## WTi2C3 (Cm)
r2SCAN+SOC results
volume per atom: 11 Å³ per atom

## tetragonal CuCs₂Br₇ (I4/mmm)
r2SCAN+rVV10 results
volume per atom: 34 Å³ per atom

## Mg3W2Mo3N10 (Cmcm)
DFT-r2SCAN results
volume per atom: 11 Å³ per atom

## cubic Cs₂AsBrCl₆ (Fm3̄m)
r2SCAN+rVV10 results
volume per atom: 31 Å³ per atom

## rhombohedral Al₅Cu₁₂Y₂ (R3̄m)
DFT-r2SCAN results
volume per atom: 14 Å³ per atom

## orthorhombic Ti₂Si₃C₅ (Imm2)
DFT-PBEsol results
volume per atom: 11 Å³ per atom

## cubic RuMn₄Ta (F4̄3m), (111) in-plane biaxial strain of -2%
rVV10 results
volume per atom: 12 Å³ per atom

## rhombohedral Zn₇Pd₂Mg₃ (R3̄m)
DFT-r2SCAN results
volume per atom: 16 Å³ per atom

## rhombohedral Sr₂P (R3̄m)
vdW-DF2 results
volume per atom: 43 Å³ per atom

## monoclinic Ga₂Cu₂Se₃S (C2)
DFT-r2SCAN results
volume per atom: 21 Å³ per atom

## cubic IrCaAs (P2₁3)
DFT-r2SCAN results
volume per atom: 22 Å³ per atom

## rhombohedral PbAg₂BaCl₆ (R3)
r2SCAN+rVV10 results
volume per atom: 28 Å³ per atom

## cubic VAu₃Te₄ (P4̄3m)
DFT-PBEsol results
volume per atom: 29 Å³ per atom

## trigonal OsRbCsF₆ (P312)
DFT-r2SCAN results
volume per atom: 23 Å³ per atom

## rhombohedral Pt₃Se₈ (R3̄)
DFT-HSE06 results
volume per atom: 21 Å³ per atom

## tetragonal RbCs₃Te₂ (P4̄m2), (001) in-plane biaxial strain of +1.5%
DFT-r2SCAN results
volume per atom: 59 Å³ per atom